DFT results

At the DFT-r2SCAN level, La8MgAl7O24 (space group Pm-3m) shows an average QTAIM atomic volume of La of 16.8 Å^3, an average QTAIM atomic volume of Mg of 4.0 Å^3, an average QTAIM atomic volume of Al of 3.0 Å^3 and an average QTAIM atomic volume of O of 11.7 Å^3.

According to DFT-r2SCAN, MgCu2Zn3 (space group Cmcm) has an average QTAIM atomic volume of Mg of 7.0 Å^3, an average QTAIM atomic volume of Cu of 16.5 Å^3 and an average QTAIM atomic volume of Zn of 16.7 Å^3.

At the r2SCAN+U level, K2NpBr2Cl4 (space group I4/mmm) shows an average QTAIM atomic volume of K of 25.2 Å^3, an average QTAIM atomic volume of Np of 18.3 Å^3, an average QTAIM atomic volume of Br of 41.1 Å^3 and an average QTAIM atomic volume of Cl of 35.2 Å^3.

According to r2SCAN+rVV10, LiTlGe2Cl6 (space group C2/c) has an average QTAIM atomic volume of Li of 4.2 Å^3, an average QTAIM atomic volume of Tl of 31.6 Å^3, an average QTAIM atomic volume of Ge of 21.2 Å^3 and an average QTAIM atomic volume of Cl of 32.2 Å^3.

At the r2SCAN+rVV10 level, Ta2Te3 (space group C2/m) shows an average QTAIM atomic volume of Ta of 16.2 Å^3 and an average QTAIM atomic volume of Te of 33.3 Å^3.

At the DFT-r2SCAN level, ZrNbZn4 (space group F-43m) shows an average QTAIM atomic volume of Zr of 15.4 Å^3, an average QTAIM atomic volume of Nb of 18.5 Å^3 and an average QTAIM atomic volume of Zn of 15.0 Å^3.

At the DFT-r2SCAN level, Zr2Se3 (space group Cc) shows an average QTAIM atomic volume of Zr of 14.2 Å^3 and an average QTAIM atomic volume of Se of 29.5 Å^3.

At the DFT-r2SCAN level, Nb3B4 (space group Immm) shows an average QTAIM atomic volume of Nb of 12.4 Å^3 and an average QTAIM atomic volume of B of 9.0 Å^3.

At the r2SCAN+rVV10 level, La4SiAs2Se (space group P2/m) shows an average QTAIM atomic volume of La of 23.4 Å^3, an average QTAIM atomic volume of Si of 36.5 Å^3, an average QTAIM atomic volume of As of 35.4 Å^3 and an average QTAIM atomic volume of Se of 34.1 Å^3.

According to DFT-r2SCAN, K4Eu2UGe4O16 (space group P-1) has an average QTAIM atomic volume of K of 20.8 Å^3, an average QTAIM atomic volume of Eu of 15.4 Å^3, an average QTAIM atomic volume of U of 14.7 Å^3, an average QTAIM atomic volume of Ge of 8.4 Å^3 and an average QTAIM atomic volume of O of 17.4 Å^3.

According to DFT-r2SCAN, Ce2SbON (space group I-4m2) has an average QTAIM atomic volume of Ce of 18.4 Å^3, an average QTAIM atomic volume of Sb of 38.5 Å^3, an average QTAIM atomic volume of O of 11.7 Å^3 and an average QTAIM atomic volume of N of 13.4 Å^3.

At the r2SCAN+rVV10 level, Sr2ScO3Br (space group P4/nmm) shows an average QTAIM atomic volume of Sr of 17.2 Å^3, an average QTAIM atomic volume of Sc of 8.5 Å^3, an average QTAIM atomic volume of O of 15.3 Å^3 and an average QTAIM atomic volume of Br of 33.3 Å^3.

According to DFT-r2SCAN, UW4C4 (space group P4/m) has an average QTAIM atomic volume of U of 16.2 Å^3, an average QTAIM atomic volume of W of 13.5 Å^3 and an average QTAIM atomic volume of C of 10.1 Å^3.

At the r2SCAN+rVV10 level, Tl6SBr4 (space group P4/mnc) shows an average QTAIM atomic volume of Tl of 30.5 Å^3, an average QTAIM atomic volume of S of 25.9 Å^3 and an average QTAIM atomic volume of Br of 34.5 Å^3.

According to r2SCAN+U+rVV10, NaFeCl4 (sodium tetrachloroferrate) (space group P2_12_12_1) has an average QTAIM atomic volume of Na of 9.9 Å^3, an average QTAIM atomic volume of Fe of 10.8 Å^3 and an average QTAIM atomic volume of Cl of 32.0 Å^3.

At the DFT-r2SCAN level, LaPt2B2C (lanthanum platinum borocarbide) (space group I4/mmm) shows an average QTAIM atomic volume of La of 18.8 Å^3, an average QTAIM atomic volume of Pt of 18.4 Å^3, an average QTAIM atomic volume of B of 5.2 Å^3 and an average QTAIM atomic volume of C of 14.9 Å^3.

According to DFT-r2SCAN, RbCuNb3Cl9 (space group P-1) has an average QTAIM atomic volume of Rb of 27.8 Å^3, an average QTAIM atomic volume of Cu of 14.8 Å^3, an average QTAIM atomic volume of Nb of 13.9 Å^3 and an average QTAIM atomic volume of Cl of 26.9 Å^3.

According to r2SCAN+rVV10, K3DyAs2S8 (space group C2/c) has an average QTAIM atomic volume of K of 21.5 Å^3, an average QTAIM atomic volume of Dy of 15.8 Å^3, an average QTAIM atomic volume of As of 13.9 Å^3 and an average QTAIM atomic volume of S of 32.3 Å^3.

According to r2SCAN+rVV10, KSbBr6 (space group P42/m) has an average QTAIM atomic volume of K of 20.8 Å^3, an average QTAIM atomic volume of Sb of 15.2 Å^3 and an average QTAIM atomic volume of Br of 38.5 Å^3.

According to DFT-r2SCAN, Sr2PdIn2 (space group C2/m) has an average QTAIM atomic volume of Sr of 22.1 Å^3, an average QTAIM atomic volume of Pd of 30.1 Å^3 and an average QTAIM atomic volume of In of 37.3 Å^3.

At the DFT-r2SCAN level, MgNi4P3 (space group P4/mmm) shows an average QTAIM atomic volume of Mg of 5.7 Å^3, an average QTAIM atomic volume of Ni of 11.7 Å^3 and an average QTAIM atomic volume of P of 16.0 Å^3.

At the r2SCAN+rVV10 level, Lu2Te5O13 (space group P-1) shows an average QTAIM atomic volume of Lu of 11.6 Å^3, an average QTAIM atomic volume of Te of 17.4 Å^3 and an average QTAIM atomic volume of O of 14.1 Å^3.

According to DFT-r2SCAN, Ta4NiP (space group I422) has an average QTAIM atomic volume of Ta of 15.6 Å^3, an average QTAIM atomic volume of Ni of 13.5 Å^3 and an average QTAIM atomic volume of P of 16.4 Å^3.

According to DFT-r2SCAN, Ca3CuGa3Sn2 (space group P-62m) has an average QTAIM atomic volume of Ca of 14.3 Å^3, an average QTAIM atomic volume of Cu of 20.1 Å^3, an average QTAIM atomic volume of Ga of 23.2 Å^3 and an average QTAIM atomic volume of Sn of 35.4 Å^3.